Simulation summary

We ran HSE on tetragonal Ba2YCu3O6 and found that its calculated minimum direct band gap is 2.96 eV. We ran r²SCAN on orthorhombic YbAu3 [Pmmn] and found that its density is 16.2 g/cm³. When Ni0.41Cu0.24Al0.23P0.12 metallic glass is calculated with r²SCAN (remark: a learned potential made the glass), the density is 6.85 g/cm³. We ran r²SCAN with HSE06 band edges on a Li dopant on a Zn site in rhombohedral ZnPdF6 [R-3] (optimal growth conditions for forming the defect) (remark: further charges may be stable) and found that its defect formation energy E^f for a mid-gap Fermi level is 0.83 eV. We ran PET-MAD-S 1.6+D3(BJ) (machine-learned potential) on a 2D sheet of orthorhombic ordered ZrS1.5Se0.5 [Pmn21] (number of layers: 4) and found that its cleaving energy is 0.36 J/m2. When tetragonal LaAgIn3 [I4mm] is calculated with r²SCAN+rVV10, the DOS near EF (about ±0.4 eV) is 0.309 states/eV per atom. We ran GGA-PBEsol on the (11-20) surface of B2NP [R3m] (4.4 Å film) and found that its surface energy per unit area is 1.14 J/m2. When tetragonal SrAg3Ge [I4mm] is calculated with r²SCAN, the unscreened intraband plasma energy is 4.00 eV, the lowest principal unscreened plasma frequency is 3.76 eV, the lowest bulk plasmon energy is 8.72 eV, the solar-weighted absorptance of an optically thick sample is 44 %, the daylight transmittance of a 10 nm film is 21 % and the width of the photon-energy range with hyperbolic dispersion is 0.00 eV. When a N dopant on an O site in orthorhombic OsOCl2 [Immm] (1 of 9 replaced) is calculated with HSE06+D3(BJ), the DOS near EF (about ±0.4 eV) is 0.173 states/eV per atom. When cubic Nd3Te4 [I-43d] is calculated with AM05, the enthalpy of formation is -1.44 eV/atom. We ran HSE on rhombohedral Zn3Al2Te6 [R3] and found that its calculated minimum direct band gap is 2.53 eV. We ran r²SCAN+U on a (001) slab of monoclinic Sr3CoRuO6 [C2/c] (O-terminated, with SrCo beneath, from the bulk band edges) and found that its surface ionization energy is 3.18 eV. We ran GGA-PBEsol on triclinic SnPb7Si4 [P1] and found that its cell volume per atom is 29.9 Å3/atom. When V_Nb migration in tetragonal Nb5Ge3 (path: the easiest) is calculated with r²SCAN on a learned potential's paths, the E_mig is 1.14 eV. When monoclinic GaAlS3 [Cc] is calculated with GW (G0W0 from r²SCAN), the calculated minimum direct band gap is 3.95 eV, the QP weight at the VBM is 0.77, the quasiparticle weight at the conduction band minimum is 0.80, the calculated electronic band gap Eg with SOC included is 3.95 eV and the calculated SOC-corrected minimum direct gap is 3.95 eV. We ran r²SCAN on Sc-vacancy-assisted migration of Sc-site Sn in cubic Sc2O3 [Ia-3] (bixbyite, q=-2) and found that its E_mig for 3D diffusion is 2.79 eV and its highest transition state energy for dopant hopping is 2.79 eV.